Task: estimate the vdW-DF2 result for Mn3PdNi4 [I4/mmm].
Answer: calculated electronic band gap 0.00 eV

Task: estimate the r2SCAN+rVV10 result for Ga₂Te₂ICl [Cm, monoclinic].
Answer: formation energy per atom -0.63 eV/atom

Q: What does r²SCAN give for BiAl(BO3)2 [C2]?
A: The E_hull is 26 meV/atom, the cohesion energy is 5.99 eV/atom, the ρ is 4.35 g/cm^3 and the E_form (SOC) is -2.411 eV/atom.

Q: What does r2SCAN+U give for MnNiLu₂O₆ [P2₁/c, monoclinic] (at 300 K)?
A: The κ_ph ∥ a is 6.5 W/m·K, the b-axis lattice thermal conductivity is 6.8 W/m·K and the lattice part of the thermal conductivity along c is 6.0 W/m·K.